First-principles data

ZnAl6Si2 (C2/m) by r²SCAN+rVV10 => net moment 0.00 μB/formula unit
CoPt intermetallic (Pmma, orthorhombic) by rev-vdW-DF2 (remark: not the ground state) => total magnetic moment 0.00 μB/formula unit
scandium manganese aluminum carbide Sc2MnAlC (P4/mmm, tetragonal) by DFT-r2SCAN => net moment 0.00 μB/formula unit
lanthanum manganese zinc germanide La2Mn3ZnGe4 (P-4m2, tetragonal) by DFT-r2SCAN => total magnetic moment per formula unit 0.00 μB